Within PET-MAD-S 1.6 (machine-learned potential), InTi₂Zn (P4/mmm, tetragonal) is found to have a lowest Γ-point phonon frequency excluding acoustic modes (imaginary reported as negative) of 133.5 cm^-1.

Within SG4, Ba₂STe (P4/mmm, tetragonal) is found to have a lowest Γ-point phonon frequency excluding acoustic modes (imaginary reported as negative) of 41.70 cm^-1.

RhVZr₂ (P4/mmm, tetragonal) (lattice fixed to that of Ta₂VRh) was studied in hybrid DFT (HSE06), where its lowest Γ-point phonon frequency excluding acoustic modes (imaginary reported as negative) equals 138.1 cm^-1.

S₄SnSr₂ (P2₁/m, monoclinic) was studied in hybrid DFT (HSE06), where its lowest Γ-point phonon frequency excluding acoustic modes (imaginary reported as negative) equals -71.22 cm^-1.

Within HISS, NiV (P4/mmm, tetragonal) is found to have a lowest Γ-point phonon frequency excluding acoustic modes (imaginary reported as negative) of 200.2 cm^-1.

S₅Se₃Ta₄ (P3m1, trigonal) was studied in r2SCAN+D3(BJ), where its lowest Γ-point phonon frequency excluding acoustic modes (imaginary reported as negative) equals 92.82 cm^-1.

LaMg₂P₃Zn (P6₃/mmc, hexagonal) was studied in DFT (r2SCAN), where its lowest Γ-point phonon frequency excluding acoustic modes (imaginary reported as negative) equals 33.44 cm^-1.

Within DFT-PBEsol, AlB₄N₅ (I4̄, tetragonal) (+1.5% biaxial strain parallel to (001)) is found to have a lowest Γ-point phonon frequency excluding acoustic modes (imaginary reported as negative) of 447.3 cm^-1, an average lattice thermal conductivity at 300 K of 154.7 W/mK, a lattice thermal conductivity perpendicular to the c axis at 300 K of 153.4 W/mK, a c-axis lattice thermal conductivity at 300 K of 157.3 W/mK and an orientation-averaged phonon thermal conductivity at 300 K for isotopically pure material of 167.2 W/mK.

niggliite (PtSn) (+0.8% biaxial strain parallel to (112̄0)) was studied in DFT (r2SCAN), where its lowest Γ-point phonon frequency excluding acoustic modes (imaginary reported as negative) equals 72.86 cm^-1.

Within DFT-PBEsol, CuIrPt₂ (Pmmm, orthorhombic) is found to have a lowest Γ-point phonon frequency excluding acoustic modes (imaginary reported as negative) of 98.30 cm^-1.

Sc2CdGa (Fm-3m) (on the lattice of Sc2ZnGa) was studied in DFT (LDA), where its lowest Γ-point phonon frequency excluding acoustic modes (imaginary reported as negative) equals 151.3 cm^-1.

Within DFT-PBEsol, LiRuF6 (R-3) is found to have a lowest Γ-point phonon frequency excluding acoustic modes (imaginary reported as negative) of 66.88 cm^-1.